Calculated properties

Nb₂SiC [P6₃/mmc, no. 194] by DFT-r2SCAN -> number of electrons in occupied 4d states per Nb atom 4.2, occupied Nb 4d band centre relative to EF -3.44 eV, number of electrons in occupied 3p states per Si atom 2.7, occupied Si 3p band centre relative to EF -3.29 eV, number of electrons in occupied 2p states per C atom 3.1, occupied C 2p band centre relative to EF -4.62 eV
YAgSi₂ [Cmcm, no. 63] by DFT-r2SCAN -> number of electrons in occupied 4d states per Y atom 2.3, occupied Y 4d band centre relative to EF -2.85 eV, number of electrons in occupied 4d states per Ag atom 9.7, occupied Ag 4d band centre relative to EF -5.99 eV, number of electrons in occupied 3p states per Si atom 3.1, occupied Si 3p band centre relative to EF -4.09 eV
C₁₂H₂₂N₄O₁₀ [P-1, no. 2] by r²SCAN+rVV10 -> number of electrons in occupied 2p states per N atom 3.6, occupied N 2p band center relative to the valence band maximum -6.17 eV
PbSeO4 [P21/c] by DFT-r2SCAN -> number of electrons in occupied 2p states per O atom 4.9, occupied O 2p band center relative to the valence band maximum -2.34 eV
ErSI [Pmmn, no. 59] by r²SCAN+rVV10 -> number of electrons in occupied 5d states per Er atom 1.8, number of electrons in occupied 3p states per S atom 4.7, occupied S 3p band center relative to the valence band maximum -2.02 eV, number of electrons in occupied 5p states per I atom 5.3, occupied I 5p band center relative to the valence band maximum -1.25 eV
V2Mo2Al3 [R-3m] by DFT-r2SCAN -> number of electrons in occupied 3d states per V atom 3.9, occupied V 3d band centre relative to EF -1.51 eV, number of electrons in occupied 4d states per Mo atom 5.5, occupied Mo 4d band centre relative to EF -2.04 eV, number of electrons in occupied 3p states per Al atom 2.3, occupied Al 3p band centre relative to EF -3.45 eV
Ag₂MnSnSe₄ [Pmn2₁, no. 31] by r²SCAN+rVV10 -> number of electrons in occupied 4d states per Ag atom 9.8, occupied Ag 4d band center relative to the valence band maximum -3.36 eV, number of electrons in occupied 3d states per Mn atom 5.3, occupied Mn 3d band center relative to the valence band maximum -2.99 eV, number of electrons in occupied 5s states per Sn atom 1.3, occupied Sn 5s band center relative to the valence band maximum -8.44 eV
BaMo2O5(SeO3)2 [Cmc21] by DFT-r2SCAN -> number of electrons in occupied 5p states per Ba atom 5.9, occupied Ba 5p band center relative to the valence band maximum -10.04 eV, number of electrons in occupied 4d states per Mo atom 3.4, occupied Mo 4d band center relative to the valence band maximum -3.96 eV, number of electrons in occupied 4p states per Se atom 2.1, occupied Se 4p band center relative to the valence band maximum -4.47 eV
Hf [P6/mmm] by DFT-r2SCAN -> number of electrons in occupied 5d states per Hf atom 3.1, occupied Hf 5d band centre relative to EF -1.67 eV
Gd₂Cu₂O₂TeSe [P4mm, no. 99] by DFT-r2SCAN -> number of electrons in occupied 2p states per O atom 4.8, occupied O 2p band center relative to the valence band maximum -4.38 eV, number of electrons in occupied 5s states per Te atom 1.7, occupied Te 5s band center relative to the valence band maximum -11.76 eV, number of electrons in occupied 5p states per Te atom 4.8, occupied Te 5p band center relative to the valence band maximum -3.21 eV
SrLa₂SnO₆ [R3, no. 146] by DFT-r2SCAN -> number of electrons in occupied 5p states per Sn atom 0.9, occupied Sn 5p band center relative to the valence band maximum -3.02 eV, number of electrons in occupied 2p states per O atom 5.0, occupied O 2p band center relative to the valence band maximum -1.31 eV
Ti₃PtAl₂N [Fd-3m, no. 227] by DFT-r2SCAN -> number of electrons in occupied 3d states per Ti atom 2.8, occupied Ti 3d band centre relative to EF -2.01 eV, number of electrons in occupied 5d states per Pt atom 9.0, occupied Pt 5d band centre relative to EF -4.61 eV, number of electrons in occupied 3p states per Al atom 2.5, occupied Al 3p band centre relative to EF -3.41 eV
K₂H₄TeO₆ [C2/c, no. 15] by r²SCAN+rVV10 -> number of electrons in occupied 5p states per Te atom 1.3, occupied Te 5p band center relative to the valence band maximum -5.13 eV, number of electrons in occupied 2p states per O atom 5.1, occupied O 2p band center relative to the valence band maximum -2.28 eV
Sc₂Ir₅Sn [Pbam, no. 55] by DFT-r2SCAN -> number of electrons in occupied 3d states per Sc atom 1.9, occupied Sc 3d band centre relative to EF -2.71 eV, number of electrons in occupied 5d states per Ir atom 8.0, occupied Ir 5d band centre relative to EF -2.75 eV, number of electrons in occupied 5s states per Sn atom 1.3, occupied Sn 5s band centre relative to EF -8.64 eV
Y2Ni3IrAs4 [P-4m2] by DFT-r2SCAN -> number of electrons in occupied 4d states per Y atom 2.2, occupied Y 4d band centre relative to EF -3.33 eV, number of electrons in occupied 3d states per Ni atom 8.9, occupied Ni 3d band centre relative to EF -2.50 eV, number of electrons in occupied 5d states per Ir atom 8.0, occupied Ir 5d band centre relative to EF -3.32 eV
Bi₆MgO₈(SO₄)₂ [C2, no. 5] by DFT-r2SCAN -> number of electrons in occupied 2p states per O atom 5.0, occupied O 2p band center relative to the valence band maximum -2.78 eV
MnWO₃F₂ [Cmcm, no. 63] by r²SCAN+U -> number of electrons in occupied 2p states per F atom 5.7, occupied F 2p band center relative to the valence band maximum -4.46 eV
LiUO₂(BO₃) [P2₁/c, no. 14] by DFT-r2SCAN -> number of electrons in occupied 6d states per U atom 1.7, occupied U 6d band center relative to the valence band maximum -3.42 eV, number of electrons in occupied 5f states per U atom 2.5, occupied U 5f band center relative to the valence band maximum -1.85 eV, number of electrons in occupied 2p states per B atom 1.0, occupied B 2p band center relative to the valence band maximum -4.28 eV
BaCuO₂Cl [Cmcm, no. 63] by DFT-r2SCAN -> number of electrons in occupied 5p states per Ba atom 5.9, occupied Ba 5p band center relative to the valence band maximum -10.87 eV, number of electrons in occupied 3d states per Cu atom 9.0, occupied Cu 3d band center relative to the valence band maximum -3.02 eV, number of electrons in occupied 2p states per O atom 5.1, occupied O 2p band center relative to the valence band maximum -2.64 eV
Cu4In3Sn [Pmm2] by DFT-r2SCAN -> number of electrons in occupied 3d states per Cu atom 9.7, occupied Cu 3d band centre relative to EF -3.37 eV, number of electrons in occupied 5s states per In atom 1.3, occupied In 5s band centre relative to EF -5.23 eV, number of electrons in occupied 5p states per In atom 2.2, occupied In 5p band centre relative to EF -3.65 eV
EuUO3 [Pnma] by r²SCAN+U -> number of electrons in occupied 5f states per U atom 2.8, occupied U 5f band center relative to the valence band maximum -1.99 eV, number of electrons in occupied 2p states per O atom 4.7, occupied O 2p band center relative to the valence band maximum -5.14 eV
La₃SbTe₂ [Immm, no. 71] by r²SCAN+rVV10 -> number of electrons in occupied 5d states per La atom 2.1, number of electrons in occupied 4f states per La atom 0.2, occupied La 4f band centre relative to EF -2.02 eV, number of electrons in occupied 5s states per Sb atom 1.5, occupied Sb 5s band centre relative to EF -9.39 eV, number of electrons in occupied 5p states per Sb atom 3.7
Np2Tc3Ge4 [P21/c] by DFT-r2SCAN -> number of electrons in occupied 4s states per Ge atom 1.3, occupied Ge 4s band centre relative to EF -9.15 eV, number of electrons in occupied 4p states per Ge atom 2.6, occupied Ge 4p band centre relative to EF -3.38 eV
YbPtSn [P-62m, no. 189] by DFT-r2SCAN -> number of electrons in occupied 5s states per Sn atom 1.2, occupied Sn 5s band centre relative to EF -7.85 eV, number of electrons in occupied 5p states per Sn atom 2.7, occupied Sn 5p band centre relative to EF -3.19 eV